Calculated properties

| Crystal | Space group | Theory | Result |
|---|---|---|---|
| AgRuF6 | R-3 | r2SCAN | cell volume (hexagonal axes) 351.8 Å³; number of atoms in the cell 24 |
| tetragonal Ag5FBr4 | I4/mmm, No. 139 | PET-MAD-S 1.6 (machine-learned potential) | cell volume 476.5 Å³; number of atoms in the cell 20; volume per atom 23.82 Å³ |
| CaNiN | P42/mmc | HSE06 | cell volume (6 atoms) 87.66 Å³ |
| orthorhombic potassium aurate | Cmcm, No. 63 | HSE06 | cell volume 315.2 Å³; number of atoms in the cell 16 |
| tetragonal AuInGeS4 | I-4, No. 82 | PBEsol | cell volume 326.4 Å³; number of formula units Z 2; volume per atom 23.31 Å³ |
| cubic CsLiSn2 | Fd-3m, No. 227 | r2SCAN | cell volume 2461 Å³; number of formula units Z 16 |
| tetragonal ScTi4Co5 | P4/mmm, No. 123 | r2SCAN | cell volume (Z = 1) 137.8 Å³ |
| monoclinic Zr4PdPtNi2Si4 | Pm, No. 6 | HSE06 | cell volume (Z = 1) 208.7 Å³ |